Calculated properties

At the r2SCAN meta-GGA level, WCo5 intermetallic in Cmmm, #65 (using the MnCo5 cell parameters) shows a magnetization M of 0.92 μ_B/atom.
At the r²SCAN+rVV10 level, the silver mercury gallium selenide AgHg2GaSe4 in I-42m, #121 shows a magnetization M of 0.00 μ_B/atom.
According to r2SCAN meta-GGA, YMgFeCoGe2 in P-4m2 has a magnetization M of 0.00 μ_B/atom.
At the r2SCAN meta-GGA level, AgCrIO6 in P-31c, #163 shows a magnetization M of 0.22 μ_B/atom.